{"compound": "graphite (carbon)", "space_group": "P63/mmc", "system": "Co on a lattice site (Co_C) (site 1 of 2), x_Co = 2.08%", "method": "r2SCANh", "computed energy gap between occupied and unoccupied states [eV]": 0.000}
{"compound": "bixbyite indium oxide", "system": "Ga-N pair (Ga_In–N_O)", "method": "DFT-HSE06", "remark": "the host may rearrange around Ga_In–N_O(+4); N_O(+5) may not be converged", "binding energy of the complex (energy cost of separating the pair) for Fermi level at the host's own trapped hole's level [eV]": 0.35}
{"compound": "Pb2In2KCs", "space_group": "P4mm", "method": "SevenNet-0 (machine-learned potential)", "volume [A^3/atom]": 40.0}
{"compound": "Rh4NiCo3", "space_group": "I4/mmm", "method": "DFT-r2SCAN", "cobalt 3d occupation number per atom": 7.6, "cobalt 3d band centre (filled states only, Fermi level at zero) [eV]": -3.01, "nickel 3d occupation number per atom": 8.7, "nickel 3d band centre (filled states only, Fermi level at zero) [eV]": -2.08, "rhodium 4d occupation number per atom": 8.3, "rhodium 4d band centre (filled states only, Fermi level at zero) [eV]": -2.94}
{"compound": "anti-Ruddlesden-Popper Ca4Sb2O", "space_group": "I4/mmm", "method": "DFT-r2SCAN", "r2SCAN electronic dielectric constant": 7.73}
{"compound": "TaLi3S4", "space_group": "P-43m", "method": "HSE06+BSE", "binding energy of the lowest Q = 0 exciton [eV]": 1.897, "energy of the lowest optically active exciton [eV]": 2.649}
{"compound": "AgRhSr2N", "space_group": "P4/mmm", "method": "DFT-r2SCAN", "C_abs/V of a small sphere in water (400–700 nm) [μm²/μm³]": 27, "C_abs/V of a small sphere in water (700–1350 nm) [μm²/μm³]": 4.9}
{"compound": "W3Se2S4", "space_group": "P3m1", "method": "HSE06 + spin-orbit coupling", "intrinsic Seebeck coefficient at 600 K [μV K⁻¹]": -266, "intrinsic Seebeck coefficient at 900 K [μV K⁻¹]": -214}